At the DFT-r2SCAN level, VWRh6 in P4/mmm, tetragonal shows an absorption cross section per unit volume of a small sphere in water from 400 to 700 nm of 6.0 μm²/μm³ and an absorption cross section per unit volume of a small sphere in water from 700 to 1350 nm of 2.1 μm²/μm³.
At the DFT-r2SCAN level, SnBF4 in P21/c shows an absorption cross section per unit volume of a small sphere in water from 400 to 700 nm of 23 μm²/μm³ and an absorption cross section per unit volume of a small sphere in water from 700 to 1350 nm of 4.6 μm²/μm³.
According to DFT-r2SCAN, Mg2NiSn2 in C2/m, monoclinic has an absorption cross section per unit volume of a small sphere in water from 400 to 700 nm of 11 μm²/μm³ and an absorption cross section per unit volume of a small sphere in water from 700 to 1350 nm of 5.2 μm²/μm³.
At the DFT-r2SCAN level, ScPtIn2 in Cmcm, orthorhombic shows an absorption cross section per unit volume of a small sphere in water from 400 to 700 nm of 15 μm²/μm³ and an absorption cross section per unit volume of a small sphere in water from 700 to 1350 nm of 4.8 μm²/μm³.
According to DFT-r2SCAN, YMgPd6 in P4/mmm, tetragonal has an absorption cross section per unit volume of a small sphere in water from 400 to 700 nm of 13 μm²/μm³ and an absorption cross section per unit volume of a small sphere in water from 700 to 1350 nm of 7.4 μm²/μm³.
At the DFT-r2SCAN level, Zr4AlGeC2 in P-6m2, hexagonal shows an absorption cross section per unit volume of a small sphere in water from 400 to 700 nm of 15 μm²/μm³ and an absorption cross section per unit volume of a small sphere in water from 700 to 1350 nm of 5.7 μm²/μm³.
According to DFT-r2SCAN, TiPt2Zn3 in C2/m, monoclinic has an absorption cross section per unit volume of a small sphere in water from 400 to 700 nm of 10 μm²/μm³ and an absorption cross section per unit volume of a small sphere in water from 700 to 1350 nm of 4.0 μm²/μm³.
According to DFT-r2SCAN, Ta4NbRh in Cmmm, orthorhombic has an absorption cross section per unit volume of a small sphere in water from 400 to 700 nm of 10 μm²/μm³ and an absorption cross section per unit volume of a small sphere in water from 700 to 1350 nm of 3.2 μm²/μm³.
According to DFT-r2SCAN, LaPdSn3 in I4mm, tetragonal has an absorption cross section per unit volume of a small sphere in water from 400 to 700 nm of 13 μm²/μm³ and an absorption cross section per unit volume of a small sphere in water from 700 to 1350 nm of 4.0 μm²/μm³.
At the DFT-r2SCAN level, La4CNF2 in P2/m, monoclinic shows an absorption cross section per unit volume of a small sphere in water from 400 to 700 nm of 26 μm²/μm³ and an absorption cross section per unit volume of a small sphere in water from 700 to 1350 nm of 16 μm²/μm³.
At the DFT-r2SCAN level, Ca2MgIr2Sn3 in Cm, monoclinic shows an absorption cross section per unit volume of a small sphere in water from 400 to 700 nm of 19 μm²/μm³ and an absorption cross section per unit volume of a small sphere in water from 700 to 1350 nm of 7.1 μm²/μm³.
At the DFT-r2SCAN level, BaAg2As2 in I4/mmm, tetragonal shows an absorption cross section per unit volume of a small sphere in water from 400 to 700 nm of 13 μm²/μm³ and an absorption cross section per unit volume of a small sphere in water from 700 to 1350 nm of 3.9 μm²/μm³.
According to DFT-r2SCAN, Nb3Rh2Pd in P4/mmm, tetragonal has an absorption cross section per unit volume of a small sphere in water from 400 to 700 nm of 12 μm²/μm³ and an absorption cross section per unit volume of a small sphere in water from 700 to 1350 nm of 4.1 μm²/μm³.
According to DFT-r2SCAN, Ba2Ir3Al9 in Cmcm has an absorption cross section per unit volume of a small sphere in water from 400 to 700 nm of 11 μm²/μm³ and an absorption cross section per unit volume of a small sphere in water from 700 to 1350 nm of 5.5 μm²/μm³.
According to DFT-r2SCAN, La2Zn4GaGe3 in P-4m2, tetragonal has an absorption cross section per unit volume of a small sphere in water from 400 to 700 nm of 12 μm²/μm³ and an absorption cross section per unit volume of a small sphere in water from 700 to 1350 nm of 4.4 μm²/μm³.
At the DFT-r2SCAN level, Sr2Cu3 in Cmcm shows an absorption cross section per unit volume of a small sphere in water from 400 to 700 nm of 30 μm²/μm³ and an absorption cross section per unit volume of a small sphere in water from 700 to 1350 nm of 7.8 μm²/μm³.
At the DFT-r2SCAN level, Ba2NiPt3Sn4 in P-4m2, tetragonal shows an absorption cross section per unit volume of a small sphere in water from 400 to 700 nm of 28 μm²/μm³ and an absorption cross section per unit volume of a small sphere in water from 700 to 1350 nm of 5.9 μm²/μm³.
At the DFT-r2SCAN level, Mg5Cu6Zn in Immm, orthorhombic shows an absorption cross section per unit volume of a small sphere in water from 400 to 700 nm of 13 μm²/μm³ and an absorption cross section per unit volume of a small sphere in water from 700 to 1350 nm of 3.0 μm²/μm³.
At the DFT-r2SCAN level, La2GaSn2 in C2/m, monoclinic shows an absorption cross section per unit volume of a small sphere in water from 400 to 700 nm of 13 μm²/μm³ and an absorption cross section per unit volume of a small sphere in water from 700 to 1350 nm of 4.9 μm²/μm³.
According to DFT-r2SCAN, ZrCo2GaAl4 in I4/mmm, tetragonal has an absorption cross section per unit volume of a small sphere in water from 400 to 700 nm of 12 μm²/μm³ and an absorption cross section per unit volume of a small sphere in water from 700 to 1350 nm of 5.0 μm²/μm³.
At the DFT-r2SCAN level, ScZr2Cu2 in P4/mbm shows an absorption cross section per unit volume of a small sphere in water from 400 to 700 nm of 22 μm²/μm³ and an absorption cross section per unit volume of a small sphere in water from 700 to 1350 nm of 5.0 μm²/μm³.
According to DFT-r2SCAN, Sc3Se3S in I4132, cubic has an absorption cross section per unit volume of a small sphere in water from 400 to 700 nm of 8.8 μm²/μm³ and an absorption cross section per unit volume of a small sphere in water from 700 to 1350 nm of 12 μm²/μm³.
At the DFT-r2SCAN level, La2Pd3PtSn2 in P3m1, trigonal shows an absorption cross section per unit volume of a small sphere in water from 400 to 700 nm of 20 μm²/μm³ and an absorption cross section per unit volume of a small sphere in water from 700 to 1350 nm of 9.7 μm²/μm³.
At the DFT-r2SCAN level, Y5Ru4Ag in P4/mmm shows an absorption cross section per unit volume of a small sphere in water from 400 to 700 nm of 21 μm²/μm³ and an absorption cross section per unit volume of a small sphere in water from 700 to 1350 nm of 7.3 μm²/μm³.
At the DFT-r2SCAN level, Ca2LaZn2 in Cmcm, orthorhombic shows an absorption cross section per unit volume of a small sphere in water from 400 to 700 nm of 32 μm²/μm³ and an absorption cross section per unit volume of a small sphere in water from 700 to 1350 nm of 5.4 μm²/μm³.
According to DFT-r2SCAN, CaIr4In2Sn4 in I-42m, tetragonal has an absorption cross section per unit volume of a small sphere in water from 400 to 700 nm of 7.1 μm²/μm³ and an absorption cross section per unit volume of a small sphere in water from 700 to 1350 nm of 2.4 μm²/μm³.
At the DFT-r2SCAN level, V3GaC in Cmcm shows an absorption cross section per unit volume of a small sphere in water from 400 to 700 nm of 13 μm²/μm³ and an absorption cross section per unit volume of a small sphere in water from 700 to 1350 nm of 4.5 μm²/μm³.
According to DFT-r2SCAN, LaPd2Ge2 in I4/mmm, tetragonal has an absorption cross section per unit volume of a small sphere in water from 400 to 700 nm of 24 μm²/μm³ and an absorption cross section per unit volume of a small sphere in water from 700 to 1350 nm of 7.7 μm²/μm³.
At the DFT-r2SCAN level, Zr12AgZn3 in P4/mmm shows an absorption cross section per unit volume of a small sphere in water from 400 to 700 nm of 16 μm²/μm³ and an absorption cross section per unit volume of a small sphere in water from 700 to 1350 nm of 3.8 μm²/μm³.
At the DFT-r2SCAN level, Zr3NiRhPtAl3 in P-6 shows an absorption cross section per unit volume of a small sphere in water from 400 to 700 nm of 13 μm²/μm³ and an absorption cross section per unit volume of a small sphere in water from 700 to 1350 nm of 3.9 μm²/μm³.
According to DFT-r2SCAN, Ti3Nb2Mo in P21/m, monoclinic has an absorption cross section per unit volume of a small sphere in water from 400 to 700 nm of 13 μm²/μm³ and an absorption cross section per unit volume of a small sphere in water from 700 to 1350 nm of 3.7 μm²/μm³.
At the DFT-r2SCAN level, ScPt5Al in P4/mmm, tetragonal shows an absorption cross section per unit volume of a small sphere in water from 400 to 700 nm of 9.0 μm²/μm³ and an absorption cross section per unit volume of a small sphere in water from 700 to 1350 nm of 4.6 μm²/μm³.